* Li$_{3}$NbSe$_{3}$Te in R3m: r²SCAN m$_{e}$* 1.62 m0
* AgAuK$_{2}$Se$_{2}$ in C2/m: r²SCAN+D3(BJ) (remark: doubtful) m$_{e}$* 0.43 m0
* CsLiRbSb in P2$_{1}$/m: revTPSS m$_{e}$* 0.19 m0
* geikielite (magnesium metatitanate) in R$\bar{3}$: r²SCAN m$_{e}$* 5.20 m0
* CuZnAuF6 in C2/c: r²SCAN m$_{e}$* 7.90 m0
* CH$_{7}$Ga$_{3}$O in P$\bar{1}$: MS-B86bl (remark: doubtful) m$_{e}$* 2.93 m0
* BeRbScSe$_{3}$ in P2$_{1}$/m: r²SCAN+rVV10 m$_{e}$* 0.81 m0
* RaMn2O4 in P21/m: r²SCAN+U m$_{e}$* 2.40 m0
* methane in I$\bar{4}$3m, at 1.5 GPa: rVV10 m$_{e}$* 0.64 m0
* GeO$_{6}$Rb$_{4}$Si in Cm: r²SCAN m$_{e}$* 0.46 m0
* HKNaP in P3m1: DFT-LDA m$_{e}$* 0.24 m0
* La2(CN2)3 in R-3c: r²SCAN m$_{e}$* 1.60 m0
* KNaSi2O5 in P21/c: r²SCAN m$_{e}$* 0.48 m0
* C$_{14}$H$_{11}$NO$_{4}$S in P$\bar{1}$: r²SCAN+rVV10 m$_{e}$* 8.30 m0
* RbTlGeOSe2 in C2/m: r²SCAN+rVV10 m$_{e}$* 0.92 m0
* C$_{10}$H$_{40}$Mn$_{2}$N$_{10}$S$_{6}$Sn$_{2}$ in P$\bar{1}$: r²SCAN+rVV10 m$_{e}$* 7.10 m0
* BaIS in Immm: MVS m$_{e}$* 0.81 m0
* CaLa$_{2}$O$_{4}$ in Fd$\bar{3}$m: r²SCAN m$_{e}$* 0.93 m0
* scandium dioxide in C2/m, +2.4% biaxial strain in the (001) plane, other dimensions held: r²SCAN+D3(BJ) m$_{e}$* 1.63 m0
* AmCaLi$_{6}$O$_{6}$ in P$\bar{3}$1c: r²SCAN m$_{e}$* 12.00 m0
* Ca$_{4}$MgO$_{6}$Zn in C2/m: r²SCAN+D3(BJ) m$_{e}$* 0.43 m0
* Br$_{6}$SmSrTl in P$\bar{3}$1c: r²SCAN+rVV10 m$_{e}$* 1.50 m0
* GeSi$_{5}$Sn$_{6}$ in Cm: SCAN+rVV10 (remark: doubtful) m$_{e}$* 0.12 m0
* PtAuTeO6 in C2/c: r²SCAN m$_{e}$* 1.70 m0
* BaSeO4 in P21/c: r²SCAN m$_{e}$* 0.58 m0
* In2Al2STe3 in P3m1: PBEsol+D3(BJ) m$_{e}$* 0.16 m0
* perovskite BiO$_{3}$Sr: optB88-vdW m$_{e}$* 0.39 m0
* Ga4AlSb5 in Imm2: GGA-PBEsol (remark: doubtful: the gap is so narrow that the bands may be inverted) m$_{e}$* 0.02 m0
* Cu6S2Se in I4/mmm: HISS m$_{e}$* 0.10 m0
* Au$_{2}$Ba$_{5}$O$_{8}$ in I4/mmm: GGA-PBEsol m$_{e}$* 0.54 m0
* ordered Ba$_{0.5}$Sr$_{1.5}$Si in Pmc2$_{1}$: r²SCAN m$_{e}$* 0.23 m0
* Mg2ThS4 in Cmmm: MGGAC m$_{e}$* 0.59 m0